Ga₅InMg₇ (space group Imm2)
functional: r²SCAN
resistivity times mean free path along worst axis: 19.3 ×10⁻¹⁶ Ω m²

Al₅Ni₂Ca (space group Immm)
functional: r²SCAN
resistivity times mean free path along worst axis: 17.3 ×10⁻¹⁶ Ω m²